Si–N glass (79 at.% Si and 21 at.% N, density 2.633 g/cm³) | r2SCAN+rVV10 (remark: a learned potential made the glass) | Young's modulus: 144.586 GPa | mean coordination: 3.804 | average bond length d$_{avg}$: 2.148 angstrom | formation energy: -0.138 eV per atom | pressure (p): 2.620 GPa